monoclinic Zr2TiPdNi3P4 (Pm, #6)
functional: PBEsol
volume of the unit cell (11 atoms): 158.0 Å³

orthorhombic Ta3Al intermetallic (Cmcm, #63)
functional: PBEsol
volume of the unit cell: 272.7 Å³
number of formula units Z: 4

tetragonal BaYSe2Cl (P4/mmm, #123)
functional: CAM-B3LYP
cell volume V (5 atoms): 159.1 Å³

InBNAs (Pmm2)
functional: LDA
unit cell volume (Z = 1): 62.26 Å³
volume per atom: 15.57 Å³

Hf3Zr2TiSn2 (Fmmm)
functional: PET-OMat-S (machine-learned potential)
conventional cell volume: 685.5 Å³
number of formula units Z: 4
volume per atom: 21.42 Å³

trigonal Ge7SiC8 (P3m1, #156)
functional: rev-vdW-DF2
conventional cell volume: 206.6 Å³
number of formula units Z: 1
volume per atom: 12.91 Å³

cubic cesium sodium tantalum oxide CsNaTa2O6 (Fm-3m, #225)
functional: r2SCAN
unit cell volume: 527.2 Å³
number of formula units Z: 4
volume per atom: 13.18 Å³

monoclinic Mn6(P3O10)(P2O7)2 (P21/m, #11)
functional: r2SCAN+U
unit cell volume (Z = 2): 888.0 Å³

tetragonal Ta3W2Co intermetallic (P4/mmm, #123)
functional: r2SCAN
unit cell volume: 95.77 Å³
number of atoms in the cell: 6

Mg2SSe (P3m1)
functional: revPBE
unit-cell volume: 102.1 Å³
number of atoms in the cell: 4

monoclinic HfTi3Ta4Cr4 intermetallic (P2/m, #10)
functional: SevenNet-0 (machine-learned potential)
cell volume: 191.1 Å³
number of formula units Z: 1

rhombohedral Cd2SeTe (R-3m, #166)
functional: PET-OMAD-S (machine-learned potential)
cell volume (hexagonal axes): 295.3 Å³
number of formula units Z: 3
volume per atom: 24.61 Å³